Computed values

[an optimally tuned hybrid (PBE-based)] Cd2SnSiP4 [I-4, No. 82]: tuned percentage of short-range HF exchange = 22.0 %, spatial spread of the Wannier orbital on which the hybrid functional is tuned = 3.13 Å²
[r2SCAN] CeSeF [P4/nmm, No. 129]: density-of-states mass of conduction electrons = 0.64 m0, Nc at 300 K = 1.3e+19 per cm³, splitting between the lowest CB and the next like-spin CB = 0.18 eV, mh = 6.0 m0, hole density-of-states effective mass = 6.9 m0, VB effective density of states at 300 K = 4.6e+20 per cm³
[a dielectric-dependent hybrid+SOC] LaYO3/Ba0.5Pb0.5HfO3 interface on a (001) LaYO3 substrate (remark: this method failed a lab check: barrier for electrons): ΔEc (Ba0.5Pb0.5HfO3 relative to LaYO3) = -2.128 eV
[r2SCAN+rVV10] MoSbS4 [P1, No. 1]: calculated minimum direct energy gap = 0.84 eV
[PBEsol] Cu3Zr2TiN6 [C2/m, No. 12]: lowest ω_opt(Γ) (< 0 if imaginary) = -91.13 1/cm
[r2SCAN+rVV10] RbCe2S6 [Immm, No. 71]: smallest sulfur–sulfur separation d_min = 2.08 Å, Ce–S nearest-neighbor distance = 2.80 Å, Rb–S nearest-neighbor distance = 3.41 Å
[r2SCAN+U shifted to the HSE06 gap] Co(SO4)2 [P1, No. 1]: long-wavelength index of refraction = 2.10, high-frequency dielectric constant ε∞ = 4.42, n at 589 nm = 2.03, optical birefringence (λ → ∞) = 0.277, birefringence at 589 nm = 0.433, direct optical absorption onset E_onset at 1 μm⁻¹ = 1.42 eV
[PBEsol] In3GaP3As [Cm, No. 8], (001) plane strained biaxially by -1.2%: lowest ω_opt(Γ) (< 0 if imaginary) = 44.54 1/cm
[r2SCAN+rVV10, for the best-conducting or the mean polarisation] Ac3SnSe2 [C2/c, No. 15] (remark: above a zero of ε1 at 1.00 eV that is too damped to count): lowest plasmon energy for the most conductive or the average polarisation = 11.72 eV
[r2SCAN+rVV10] Ba2PtS3 [Immm, No. 71]: small-sphere absorption in water over the 400–700 nm range = 11 μm²/μm³, small-sphere absorption in water over the 700–1350 nm range = 8.0 μm²/μm³
[HSE06] Mg3Zn3S2Te3Se [Cm, No. 8]: calculated E_gap = 2.4 eV
[r2SCAN] SrAgAu2Ga [I-4m2, No. 119]: Bader volume averaged over Sr sites = 19.1 Å3, Bader volume averaged over Ag sites = 20.4 Å3, Bader volume averaged over Au sites = 27.1 Å3, Bader volume averaged over Ga sites = 18.0 Å3